Crystal & Space group & System & Theory & Remark & Result \\
\hline
Nb$_{2}$MnSi$_{2}$ & C2/m & - & r2SCAN & - & elastic constant C$_{46}$ 1.3 GPa \\
Sr$_{4}$PdTi$_{3}$O$_{12}$ & P$\bar{1}$ & electrons & HSE06 + SOC & - & highest power factor normalised by the relaxation time at room temperature 7.2 ×10¹⁰ W/(m K² s); highest power factor normalised by the relaxation time at 600 K 19 ×10¹⁰ W/(m K² s); highest power factor normalised by the relaxation time at 900 K 34 ×10¹⁰ W/(m K² s) \\
La$_{2}$Pd$_{3}$CuGa$_{4}$ & P$\bar{4}$m2 & - & r2SCAN & - & shortest Pd–Ga bond length 2.50 Å; shortest Cu–Ga bond length 2.51 Å; shortest La–Pd bond length 3.31 Å \\
Ca$_{3}$Zr$_{2}$TaN$_{6}$ & C2/m & - & r2SCAN & - & volume 12.8 Å³ per atom \\
GaAl$_{3}$N$_{4}$ & Pm & (013) face & r2SCAN & - & E$_{surf}$ 2.37 J m⁻² \\
BaSm$_{2}$S$_{4}$ & Pnma & - & r²SCAN+rVV10 & - & K/G 1.80; longitudinal sound velocity 4.37 km s⁻¹; v$_{t}$ 2.47 km s⁻¹; average acoustic velocity 2.74 km s⁻¹; Debye characteristic temperature 274 K; glass limit of κ$_{lat}$ 0.58 W/(m·K) \\
C10H3Cl6NO & P21 & - & r²SCAN+rVV10 & - & V$_{zz}$(O) 15.5 ×10²¹ V/m²; EFG asymmetry parameter η at the O site 0.74; magnitude of the O quadrupole coupling constant 9.58 MHz; highest nuclear quadrupole resonance frequency of oxygen 2.64 MHz; V$_{zz}$(N) -7.79 ×10²¹ V/m²; EFG asymmetry parameter η at the N site 0.14 \\
Mg(BF$_{4}$)F & C2/c & holes & r²SCAN + SOC & The holes are so heavy that they may hop rather than move in bands, which the calculation assumes & highest power factor normalised by the relaxation time at room temperature 3.6 ×10¹⁰ W/(m K² s); highest power factor normalised by the relaxation time at 600 K 2.7 ×10¹⁰ W/(m K² s); highest power factor normalised by the relaxation time at 900 K 2.2 ×10¹⁰ W/(m K² s) \\
Ni2CoSe4 & Cm & - & r²SCAN+rVV10 & - & formation energy from the elements -0.34 eV/atom \\
AgBi$_{3}$O$_{2}$(PO$_{4}$)$_{2}$ & P1 & Sn substitutional on Bi, site 1a at 0.18 0.59 0.07 & DD-RSH-CAM & - & (+1/−1) charge transition level above the VBM 2.55 eV; (+1/−1) charge transition level below the CBM 2.51 eV \\
Mg$_{2}$LuZn$_{4}$ & I4/mmm & - & r²SCAN+rVV10+SOC & - & volume 17.5 Å³ per atom \\
CuHg$_{2}$BS$_{4}$ & I$\bar{4}$ & - & r2SCAN & - & V$_{zz}$(Cu) -1.31 ×10²¹ V/m²; EFG asymmetry parameter η at the Cu site 0.00; magnitude of the Cu quadrupole coupling constant 6.95 MHz; highest nuclear quadrupole resonance frequency of copper 3.47 MHz; EFG asymmetry parameter η at the B site 0.00 \\
luzonite Ga$_{3}$AlAs$_{4}$ & - & - & r2SCAN & - & high-frequency dielectric constant ε$_{∞}$ 10.6; ionic part of the relative permittivity 2.00; RI 3.26; birefringence δ 0.000; reflectance R (hν < E$_{g}$) 0.281; electronic part of the polarisability (α$_{el}$) 33.2 Å³ per formula unit \\
SnS$_{2}$/WS$_{2}$ heterobilayer & - & - & r²SCAN+rVV10 & - & interlayer binding energy 15.00 meV/Å²; interlayer distance 3.40 Å; interface dipole potential step -0.008 eV \\
AlN & R3m & at 600 K & r2SCAN & - & median mean free path of heat carriers 53 nm; v$_{median}$ of heat-carrying phonons 5.8 km s⁻¹; median phonon lifetime (heat-carrying modes) 8.8 ps \\
NiCoSe$_{4}$ & P2/m & - & r²SCAN+rVV10 & - & exfoliation energy 35.6 meV/Å²; E$_{exf}$ per atom 128 meV per atom; interlayer binding energy without relaxation of the isolated layer 46.2 meV/Å²; density of states D(E$_{F}$) of the free-standing layer 0.38 per eV per atom; monolayer work function 5.62 eV \\
ZrSi$_{2}$O$_{6}$ & C2/m & - & r2SCAN & doubtful & hole effective mass (harmonic mean over directions) 1.441 m₀ \\
FePt$_{2}$Ni$_{8}$ & C2/m & (100) face, 12.3 Å film & HISS & doubtful: the cells may be in different spin or electronic states, so their differences needn't come from the stated change & E$_{vac}$ − E$_{F}$ 4.74 eV \\
Rb$_{5}$Te$_{2}$I$_{2}$ & Cmce & - & r²SCAN+rVV10 & - & V$_{zz}$(Te) 40.4 ×10²¹ V/m²; EFG asymmetry parameter η at the Te site 0.06; V$_{zz}$(I) -0.83 ×10²¹ V/m²; EFG asymmetry parameter η at the I site 0.78; magnitude of the I quadrupole coupling constant 13.9 MHz; highest nuclear quadrupole resonance frequency of iodine 3.81 MHz \\
PtAu$_{3}$ & R$\bar{3}$m & - & r2SCAN & - & calculated bandgap 0.00 eV \\
Hf$_{2}$Ru$_{5}$B$_{2}$As & P4/mbm & - & r2SCAN & - & optical absorption per unit volume of a small spherical particle in water between 400 and 700 nm 7.6 μm²/μm³; optical absorption per unit volume of a small spherical particle in water between 700 and 1350 nm 3.4 μm²/μm³ \\
Bi$_{2}$WO$_{4}$(TeO$_{3}$)$_{2}$ & C2/c & - & r²SCAN+rVV10 & - & electron affinity of the monolayer 2.67 eV; layer height h from lowest to highest nucleus 5.34 Å; centre-to-centre layer separation in the crystal 6.24 Å; minimum interatomic separation between neighbouring layers 2.75 Å \\
Hf3TaC4 & R-3m & - & r2SCAN & - & shortest Ta–C bond length 2.25 Å; shortest Hf–C bond length 2.29 Å \\
TiNbCu2Sn4 & P4mm & 119Sn Mössbauer spectrum & r2SCAN & - & ⟨δ⟩ relative to CaSnO$_{3}$ or SnO$_{2}$ 1.79 mm/s \\